First-principles data

[HSE06 hybrid DFT] triclinic Sc11Nb3O24 (space group P1), H interstitial defect: transition level above valence band (+1/-1) = 3.64 eV, transition level below conduction band (+1/-1) = 0.88 eV
[r²SCAN with HSE06 band edges] cubic SrTiO3 (space group Pm-3m), La incorporated on the Ti sublattice (remark: The perfect crystal gains by a distortion that a defect or a carrier set off in another calculation, so it is probably unstable at 0 K, and these numbers are for the undistorted form): transition level above valence band (+1/-1) = 0.92 eV, transition level below conduction band (+1/-1) = 2.41 eV
[PBE0] ferroelectric orthorhombic HfO2, Y incorporated on the Hf sublattice next to Y incorporated on the Hf sublattice (remark: the host may rearrange around Y_Hf–Y_Hf(+2); the host may rearrange around Y_Hf–Y_Hf(+1)): transition level above valence band (+2/+1) = 0.82 eV
[HSE06 hybrid DFT] tetragonal Sr2ZnN2 (space group I4/mmm), Zn-on-N antisite: transition level above valence band (+1/0) = 1.25 eV, transition level below conduction band (+1/0) = 0.42 eV, transition level above valence band (0/-1) = 1.49 eV, transition level below conduction band (0/-1) = 0.18 eV
[HSE06 hybrid DFT] orthorhombic CaPdP2O7 (space group Imma), O interstitial (remark: further charges may be stable): transition level above valence band (0/-1) = 0.67 eV, transition level below conduction band (0/-1) = 1.71 eV
[HSE06 hybrid DFT] K3ErSi3O8(OH)2 (space group Pnma), Ba on K's site, site 4c at 0.13 0.25 0.08 (remark: 4f levels left out): transition level above valence band (+1/0) = 6.44 eV, transition level below conduction band (+1/0) = 0.10 eV
[r²SCAN+rVV10 with HSE06 band edges] monoclinic Rb3Tl2I5 (space group C2/m), Rb-site vacancy, 4i site at (0.2, 0, 0.8) (remark: further charges may be stable): transition level above valence band (0/-1) = 0.85 eV, transition level below conduction band (0/-1) = 2.95 eV
[r²SCAN+rVV10 with HSE06 band edges] trigonal Mg2Al2Se5 (space group P-3m1), Al interstitial (remark: further charges may be stable): transition level above valence band (+3/+1) = 1.03 eV, transition level below conduction band (+3/+1) = 1.10 eV
[HSE06 hybrid DFT] cubic InP (space group F-43m), Be incorporated on the In sublattice next to C incorporated on the P sublattice (remark: Be_In–C_P(+3) has rearranged away from the named sites): transition level above valence band (+3/-1) = 0.26 eV, transition level below conduction band (+3/-1) = 1.09 eV
[HSE06 hybrid DFT] triclinic Ag10Si4O13 (space group P-1), Sr incorporated on the Ag sublattice, 2i site at (0.21, 0.17, 0.56): transition level above valence band (+1/0) = 1.58 eV, transition level below conduction band (+1/0) = 0.05 eV
[r2SCAN meta-GGA] cubic GaAs, As-site vacancy next to a H interstitial defect (remark: v_As–H_i can rearrange into a lower defect): transition level above valence band (+2/0) = 0.34 eV
[r2SCAN meta-GGA] 4H-SiC (space group P63mc), Sc on Si's site next to a vacancy of Si (remark: Sc_Si–v_Si(-2) can rearrange into a lower defect; Sc_Si–v_Si(-3) can rearrange into a lower defect; Sc_Si–v_Si can rearrange into a lower defect): transition level above valence band (-2/-3) = 2.24 eV
[r²SCAN with HSE06 band edges] trigonal BaSr2O3 (space group P-3m1), Gd incorporated on the Sr sublattice (remark: further charges may be stable; 4f levels left out): transition level above valence band (+1/0) = 4.14 eV, transition level below conduction band (+1/0) = 0.01 eV
[HSE06 hybrid DFT] monoclinic Mg2Pt3O8 (space group C2/m), Pt-on-Mg antisite: transition level above valence band (+1/0) = 1.20 eV, transition level below conduction band (+1/0) = 1.84 eV, transition level above valence band (0/-2) = 2.46 eV, transition level below conduction band (0/-2) = 0.59 eV, transition level above valence band (-2/-3) = 2.74 eV, transition level below conduction band (-2/-3) = 0.30 eV
[HSE06 hybrid DFT] HfZrO4 (space group Pc), Ga incorporated on the Hf sublattice next to W incorporated on the Hf sublattice, chemically ordered alloy (remark: some electrons of Ga_Hf–W_Hf(-4) may be the host's own; some electrons of Ga_Hf–W_Hf(-7) may be the host's own; Ga_Hf–W_Hf(-7) may not be converged; the host may rearrange around Ga_Hf–W_Hf(-7); a level of Ga_Hf–W_Hf may be missing): transition level above valence band (-4/-7) = 5.40 eV, transition level below conduction band (-4/-7) = 0.19 eV
[HSE06 hybrid DFT] ordered inverse spinel Zn2TiO4, Zn-on-Ti antisite (remark: further charges may be stable): transition level above valence band (+1/-1) = 0.77 eV, transition level below conduction band (+1/-1) = 3.39 eV, transition level above valence band (-1/-2) = 1.03 eV, transition level below conduction band (-1/-2) = 3.13 eV